DFT results

r²SCAN gives a (301)-oriented surface of Ag8Se (silver selenide) (I4/mmm) (remark: on (301), next to Ag and Se) an energy barrier for dissociating gaseous H2 on the surface (r²SCAN) of 0.865 eV, a DFT-r2SCAN transition-state energy for bond cleavage in H2 of 0.87 eV and a DFT-r2SCAN energy of side-by-side H2 dissociation products of 0.47 eV.